DFT results

DFT (r2SCAN) run on La8IrAg2 (C2/m) finished: perceptual lightness L* = 84, a* (CIELAB colour) = -1, yellowness (b*) = 6, chroma C* = 6
DFT (r2SCAN) run on PuAgCd (P-6m2) finished: perceptual lightness L* = 80, a* (CIELAB colour) = 2, yellowness (b*) = -1, chroma C* = 3
r2SCAN+rVV10 run on TiH2Te2 (C2/m) finished: perceptual lightness L* = 58, a* (CIELAB colour) = -6, yellowness (b*) = -1, chroma C* = 6
DFT (r2SCAN) run on Pr3Ni6Si2 (Im-3m) finished: perceptual lightness L* = 82, a* (CIELAB colour) = 7, yellowness (b*) = 10, chroma C* = 12
DFT (r2SCAN) run on Rh2BiO5 (Pnma) finished: perceptual lightness L* = 60, a* (CIELAB colour) = -4, yellowness (b*) = -2, chroma C* = 4
DFT (r2SCAN) run on Ni3AlSi2 (P-3m1) finished: perceptual lightness L* = 80, a* (CIELAB colour) = -2, yellowness (b*) = 7, chroma C* = 7
DFT (r2SCAN) run on In4Ni2Mg3 (C2/m) finished: perceptual lightness L* = 85, a* (CIELAB colour) = 1, yellowness (b*) = 0.00, chroma C* = 1
DFT (r2SCAN) run on NiDySi2 (Cmcm) finished: perceptual lightness L* = 75, a* (CIELAB colour) = 0.00, yellowness (b*) = 3, chroma C* = 3
DFT (r2SCAN) run on Co4UB4 (P42/nmc) finished: perceptual lightness L* = 79, a* (CIELAB colour) = 0.00, yellowness (b*) = 4, chroma C* = 4
DFT (r2SCAN) run on Mg5Pd4Cu (P4/mmm) finished: perceptual lightness L* = 86, a* (CIELAB colour) = 2, yellowness (b*) = 10, chroma C* = 10
DFT (r2SCAN) run on AuCuHfMg (F-43m) finished: perceptual lightness L* = 71, a* (CIELAB colour) = 7, yellowness (b*) = 6, chroma C* = 10
DFT (r2SCAN) run on CeFeH5 (Immm) finished: perceptual lightness L* = 58, a* (CIELAB colour) = 4, yellowness (b*) = 3, chroma C* = 5
DFT (r2SCAN) run on Al2PtPd2 (Cmc21) finished: perceptual lightness L* = 79, a* (CIELAB colour) = 2, yellowness (b*) = 4, chroma C* = 5
DFT (r2SCAN) run on GaFe4Y (F-43m) finished: perceptual lightness L* = 79, a* (CIELAB colour) = -4, yellowness (b*) = 4, chroma C* = 6
DFT (r2SCAN) run on Zn2PtBa2 (C2/m) finished: perceptual lightness L* = 77, a* (CIELAB colour) = -1, yellowness (b*) = 12, chroma C* = 12
DFT (r2SCAN) run on AgIrSc4 (F-43m) finished: perceptual lightness L* = 82, a* (CIELAB colour) = -5, yellowness (b*) = 7, chroma C* = 9